Simulation summary

* Cs2Na2PoTe [Imma]: DFT (PBEsol) conventional cell volume (Z = 4) 968.6 Å³
* AgBiSeCl2 [No. 63]: r²SCAN+rVV10 conventional cell volume (20 atoms) 499.6 Å³
* PbPdF4 [No. 140]: DFT (PBE) conventional cell volume 391.9 Å³, number of formula units Z 4
* LaAuO2 [No. 58]: CHGNet 0.3.0 (machine-learned potential) conventional cell volume 145.4 Å³, number of formula units Z 2
* Fe3PtNi4 [No. 2]: MACE-MPA-0 (machine-learned potential) conventional cell volume (8 atoms) 95.81 Å³, volume per atom 11.98 Å³
* NaPrBiScO6 [Pc]: DFT (r2SCAN) conventional cell volume 265.0 Å³, number of atoms in the cell 20, volume per atom 13.25 Å³
* Ba3P2O2Te6 [No. 164]: r²SCAN+rVV10 conventional cell volume (Z = 1) 441.0 Å³
* α-Sr2VO4 [No. 139]: SevenNet-l3i5 (machine-learned potential) conventional cell volume 195.6 Å³, number of formula units Z 2
* rhombohedral potassium niobate: PET-OMat-S (machine-learned potential) conventional cell volume (hexagonal axes, 15 atoms) 205.4 Å³
* ilmenite TiFeO3 [R-3]: DFT (PBEsol) conventional cell volume (hexagonal axes, Z = 6) 303.4 Å³, volume per atom 10.11 Å³
* Cd6SeTe5 [P-3m1]: DFT (PBE) conventional cell volume (12 atoms) 335.6 Å³, volume per atom 27.97 Å³
* PbSnSeTe [P2/m]: optB88-vdW conventional cell volume 250.3 Å³, number of atoms in the cell 8
* La4Cu5Sb8 [No. 99]: DFT (r2SCAN) conventional cell volume 411.9 Å³, number of atoms in the cell 17, volume per atom 24.23 Å³
* EuPd2Sb2 [P4/nmm]: PBE+U conventional cell volume (Z = 2) 236.9 Å³
* Ag4MnO3S [No. 1]: r²SCAN+rVV10 conventional cell volume 926.1 Å³, number of atoms in the cell 63, volume per atom 14.70 Å³
* Ti2Ga [No. 194]: DFT (LDA) conventional cell volume 90.24 Å³, number of formula units Z 2, volume per atom 15.04 Å³
* Ni2AlZr2N5 [No. 12]: DFT (r2SCAN) conventional cell volume (20 atoms) 206.6 Å³
* Pt4S3O [No. 121]: DFT (PBEsol) conventional cell volume 267.5 Å³, number of atoms in the cell 16
* cesium magnesium bromide [No. 194]: r²SCAN+rVV10 conventional cell volume 318.3 Å³, number of atoms in the cell 10
* Ga3AsBi2 [No. 44]: DFT (PBE) conventional cell volume 360.0 Å³, number of atoms in the cell 12
* Cs2Ga2TeS3 [No. 1]: PET-OMat-S+D3(BJ) (machine-learned potential) conventional cell volume 265.3 Å³, number of formula units Z 1, volume per atom 33.16 Å³
* CrHfCN [No. 14]: DFT (r2SCAN) conventional cell volume (16 atoms) 173.4 Å³, volume per atom 10.84 Å³
* Zn5S4Se [Imm2]: DFT (r2SCAN) conventional cell volume 403.3 Å³, number of formula units Z 2, volume per atom 20.16 Å³
* CsAgPoTe [No. 129]: r²SCAN+rVV10 conventional cell volume 294.9 Å³, number of formula units Z 2
* SrMn2O4 [No. 40]: DFT (PBEsol) conventional cell volume (28 atoms) 322.6 Å³
* In2Ga2AsP3 [P3m1]: GFN1-xTB (tight binding) conventional cell volume 193.9 Å³, number of atoms in the cell 8
* wurtzite cadmium selenide: MACE-MPA-0 (machine-learned potential) conventional cell volume 121.2 Å³, number of formula units Z 2
* Ge3Si [No. 12]: GFN1-xTB (tight binding) conventional cell volume 378.9 Å³, number of formula units Z 4
* TlSn2SbO8 [Imm2]: r²SCAN+rVV10 conventional cell volume (24 atoms) 299.5 Å³
* SiSeS [Pccm]: rev-vdW-DF2 (remark: doubtful: it relaxed to a cell whose proportions differ from the given one's by over 8%) conventional cell volume 310.4 Å³, number of atoms in the cell 12
* silver aluminum sulfide [No. 166]: r²SCAN+rVV10 conventional cell volume (hexagonal axes) 206.0 Å³, number of atoms in the cell 12, volume per atom 17.17 Å³
* CaMgCu3Zn [No. 187]: DFT (r2SCAN) conventional cell volume (6 atoms) 100.4 Å³, volume per atom 16.74 Å³